crystal	space group	system	method	(0/+) CTL above the VBM [eV]	(0/+) CTL below the CBM [eV]
ScAl3C3 (scandium aluminum carbide)	P63/mmc, no. 194	Zr on the Sc site (Zr_Sc)	r²SCAN with HSE06 band edges	0.73	0.01